DFT results

Compound, Symmetry, Method, Formation energy relative to the convex hull [meV atom⁻¹], Atomization energy per atom [eV/atom], Volumetric mass density [g cm⁻³]
orthorhombic AgCdKSe2, "Cmme, no. 67", r2SCAN+rVV10, 41, 2.92, 5.06
triclinic AgC3O2N4H3, "P-1, no. 2", r2SCAN+rVV10, 324, 4.64, 2.95